First-principles data

[PBEsol] Ge1 I6 In1 Sb1 (P312): lowest zone-centre optic mode frequency (negative when imaginary) = 18.60 cm-1